First-principles data

a-Si$_{0.95}$Ti$_{0.05}$O$_{1.66}$N$_{0.226}$
functional: HSE06
remark: a learned potential made the glass
calculated band gap including tail states: 3.914 eV